Computed values

Formula  Space group  Theory  Cell volume [Å³]  Number of formula units Z
HfW<sub>2</sub>TiO<sub>8</sub>  No. 6  PBEsol  135.4  1